Within DFT (r2SCAN), Y2CuTiS5 [Cmc21] is found to have a T_ord (mean field) of 169 K and a Weiss temperature of -160 K.

Within r2SCAN+U, CrV(PO4)2F2 [P-1] is found to have a T_ord (mean field) of 17 K and a Weiss temperature of 17 K.